First-principles data

## Cd5Zn(SH)S5Cl [Cmc21]
HSE06+D3 results
unit cell volume: 1234 Å³
number of formula units Z: 4

## Ba4SnTe5 [Imm2]
DFT-r2SCAN results
unit cell volume (Z = 2): 850.0 Å³

## ordered Cd0.75Hg0.25TlCl [No. 121]
PET-OMat-S (machine-learned potential) results
unit cell volume: 767.3 Å³
number of atoms in the cell: 24
volume per atom: 31.97 Å³

## CrNb11 [No. 65]
DFT-HSE06 results
unit cell volume: 414.9 Å³
number of formula units Z: 2